1. corundum-type Mg₄Ta₂O₉ in P3̄c1: DFT-r2SCAN unit cell volume (30 atoms) 323.1 Å³, volume per atom 10.77 Å³
2. orthorhombic SnBrF in Pna2₁: DFT-r2SCAN unit cell volume 309.6 Å³, number of formula units Z 4
3. monoclinic TiSi₂O₆ in C2/c: r²SCAN+rVV10 unit cell volume (36 atoms) 478.1 Å³, volume per atom 13.28 Å³
4. Mg2Zn2SeTe3 in P3m1: DFT-r2SCAN unit cell volume 234.5 Å³, number of formula units Z 1
5. hexagonal CuI in P6₃/mmc: optB86b-vdW unit cell volume (4 atoms) 109.8 Å³, volume per atom 27.44 Å³
6. monoclinic Hg₃Zn₂SeTe₄ in Cm: DFT-r2SCAN unit cell volume 625.7 Å³, number of formula units Z 2
7. tetragonal CuW₃O₉ in P4/mmm: DFT-r2SCAN unit cell volume (Z = 1) 172.5 Å³
8. half-Heusler DyNiSb: MACE-MPA-0 (machine-learned potential) unit cell volume 257.6 Å³, number of formula units Z 4
9. tetragonal KCaBi in P4/nmm: optB88-vdW unit cell volume 244.7 Å³, number of formula units Z 2, volume per atom 40.78 Å³
10. Ir2SbAsSe2 in P21: DFT-r2SCAN unit cell volume 227.9 Å³, number of atoms in the cell 12
11. tetragonal Rb₂Cd₂F₄BrCl in I4mm: r²SCAN+D4 unit cell volume (Z = 2) 467.7 Å³
12. hexagonal GaN in P6₃/mmc: DFT (LDA) unit cell volume 37.51 Å³, number of atoms in the cell 4